orthorhombic Co7 Ti2 (#69)
functional: LDA
magnetic moment: 6.21 μB/formula unit

orthorhombic Lu1 Mn2 Ru2 Sc1 Si4 (#21)
functional: PBEsol
remark: another spin order may be lower
magnetic moment: 5.25 μB/formula unit

MoMn3 (Cmcm)
functional: PBEsol
remark: another spin order may be lower
magnetic moment: 2.89 μB/formula unit

tetragonal Co2 Fe1 Ga1 (#123)
functional: r2SCAN
remark: other calculations of this phase find no net moment
magnetic moment: 5.10 μB/formula unit